Compound & Space group & Method & Magnetic moment per formula unit [μB] \\
\hline
Al2 Mo1 Ti5 & I4/mmm & r2SCAN & 0.00 \\